TlSrF5 (C2/c) by r2SCAN => vibrational entropy at 50 K 17.5 J/(mol K), vibrational entropy at 100 K 57.4 J/(mol K), vibrational entropy at 200 K 135.1 J/(mol K), vibrational entropy at 298 K 193.9 J/(mol K), vibrational entropy at 600 K 308.7 J/(mol K), vibrational entropy at 1000 K 396.2 J/(mol K)